LiCo2FeO6 (P1) / r2SCAN+U / ΔHf: -1.3 eV atom⁻¹
double perovskite Cs2NaInF6 / r²SCAN / ΔHf: -3.0 eV atom⁻¹